DFT results

compound	space group	functional	remark	result
AgPt2Fe	P4/mmm, tetragonal	PBEsol+SOC	other calculations of this phase find no net moment	total spin moment per formula unit 3.42 μB
Nd6O8(O2)	C2/m	DFT (r2SCAN)	4f moments left out	net moment per formula unit 0.00 μB
Pd5Sr	P6/mmm, hexagonal	r2SCAN+rVV10	-	net moment per formula unit 0.00 μB
BaV3Mn4O12	P1	DFT (r2SCAN)	another spin order may be lower	total magnetic moment per formula unit 21.0 μB